First-principles data

We ran PBEsol on Heusler FeCo2Ge [#225] and found that its cell volume (16 atoms) is 180.3 Å³.